At the r2SCAN meta-GGA level, Lu2IrB2 (P4/mbm) shows a magnetization M of 0.00 μ_B/atom.
At the r²SCAN+D4 level, CuSO4 (copper sulfate) (I-4) (at the lattice parameters of AgSO4) shows a magnetization M of 0.17 μ_B/atom.
According to r2SCAN meta-GGA, NaCuHgHfO4 (P2/c) has a magnetization M of 0.00 μ_B/atom.
At the r²SCAN+rVV10 level, C28H28CoN2O6 (P-1) shows a magnetization M of 0.05 μ_B/atom.
Experiment gives NiPt (disordered, Fm-3m) a saturation moment per atom of 0.25 μB (disordered, vibrating sample magnetometer). According to PBEsol+SOC, L10 NiPt (P4/mmm) has a magnetization M of 0.43 μ_B/atom.
According to r2SCAN meta-GGA, BaSb(PO4)2 (P-3) has a magnetization M of 0.00 μ_B/atom.
At the r2SCAN meta-GGA level, LaCePd6 (P4/mmm) shows a magnetization M of 0.00 μ_B/atom.
According to r²SCAN+U, Cr2(PO4)(P2O7) (C2/c) has a magnetization M of 0.31 μ_B/atom.
According to r²SCAN+U, Co3AsO8 (C2/m) has a magnetization M of 0.00 μ_B/atom.
At the HSE06 hybrid DFT level, BaVO3 (R-3m) shows a magnetization M of 0.20 μ_B/atom.
According to r²SCAN+U, CoMnCrO4 (P4122) has a magnetization M of 0.00 μ_B/atom.
At the r2SCAN meta-GGA level, La3Mg5 (Cmmm) shows a magnetization M of 0.00 μ_B/atom.
At the r2SCAN meta-GGA level, ZrVGe (I4/mmm) shows a magnetization M of 0.00 μ_B/atom.
According to r2SCAN meta-GGA, Y16Hf15AsO56 (R-3m) (remark: the magnetic order is undecided) has a magnetization M of 0.01 μ_B/atom.
At the r2SCAN meta-GGA level, Ti2Rh (Cmcm) shows a magnetization M of 0.09 μ_B/atom.
At the r²SCAN+U level, CaZnMn3Si5O15 (P-1) shows a magnetization M of 0.00 μ_B/atom.